Simulation summary

r2SCAN+U predicts that FeTiO3 (space group Cc) has a shear modulus G of 72 GPa and a modulus of elasticity of 190 GPa. SevenNet-l3i5 (machine-learned potential) predicts that Cu2ZnPbSe3Te (space group Cm) has a bulk modulus K of 48 GPa.